Simulation summary

At the RPBE level, Cs3Cu2I5 in Pnma (remark: it relaxed far from the starting structure) shows a unit cell volume (40 atoms) of 2118 Å³ and a volume per atom of 52.94 Å³.

According to r2SCAN, CsCdYF6 in P312 has a unit cell volume of 196.7 Å³ and a number of atoms in the cell of 9.

According to r2SCAN, WCoSi in Cmcm has a conventional cell volume (24 atoms) of 287.0 Å³.

At the PBEsol level, NiAs-type chromium(II) telluride in P6_3/mmc shows a unit cell volume (4 atoms) of 83.01 Å³ and a volume per atom of 20.75 Å³.

At the r2SCAN level, Mn4FeBe7 in P-3m1 shows a cell volume of 117.8 Å³ and a number of formula units Z of 1.

At the PBEsol level, Sr2HfCrO6 in P4/mmm shows a conventional cell volume of 124.4 Å³ and a number of atoms in the cell of 10.

According to r2SCAN+U, NiMnAl2O6 in R3 has a volume of the unit cell (hexagonal axes) of 538.2 Å³ and a number of formula units Z of 6.

According to PBE, Ru3Rh in Pmmn has a volume of the unit cell (Z = 2) of 110.5 Å³.